HfMoSe₄ (C2/m, monoclinic) / DFT (r2SCAN) (remark: another spin order may be lower) / net magnetic moment 2.01 μB/formula unit
LaGeTaO6 (P312) / DFT (r2SCAN) / net magnetic moment 0.00 μB/formula unit
beta-AgI$_3$O$_8$ / r2SCAN+rVV10 / net magnetic moment 0.00 μB/formula unit
Ir2YO6 (P-31m) / DFT (r2SCAN) (remark: other calculations of this phase find no net moment) / net magnetic moment 3.00 μB/formula unit
RhNb (Pmma, orthorhombic) / DFT (r2SCAN) / net magnetic moment 0.00 μB/formula unit
Y$_3$BaO$_5$ (Cmcm, orthorhombic) / DFT-PBE / net magnetic moment 0.00 μB/formula unit
Ni$_8$PtFeMn$_2$ (Cm, monoclinic) / WC (remark: another spin order may be lower) / net magnetic moment 14.83 μB/formula unit
WOsHfSe$_6$ (P1, triclinic) / HSE06+D3 / net magnetic moment 0.00 μB/formula unit
PbSn$_3$Mn$_2$ (Fmm2, orthorhombic) / DFT (r2SCAN) (remark: another spin order may be lower) / net magnetic moment 5.68 μB/formula unit
BaGe (Cmcm, orthorhombic) / DFT-PBE / net magnetic moment 0.00 μB/formula unit
ZrCa$_2$O$_4$ (Pmc2$_1$, orthorhombic) / DFT (r2SCAN) / net magnetic moment 0.00 μB/formula unit
TiMn2 (P63/mmc) / DFT (r2SCAN) (remark: doubtful; other calculations of this phase find no net moment) / net magnetic moment 4.68 μB/formula unit
W$_2$BiO$_7$ (I4/mmm, tetragonal) / r2SCAN+rVV10 / net magnetic moment 0.00 μB/formula unit
Sc$_5$Zn$_6$N$_9$ (R$\bar{3}$m, rhombohedral) / DFT (r2SCAN) / net magnetic moment 0.00 μB/formula unit
SnBa$_3$O$_4$ (Pmn2$_1$, orthorhombic) / DFT (r2SCAN) / net magnetic moment 0.00 μB/formula unit
Ni$_4$Mn$_2$Sr$_3$P$_6$ (I4/mmm, tetragonal) / DFT (r2SCAN) / net magnetic moment 0.00 μB/formula unit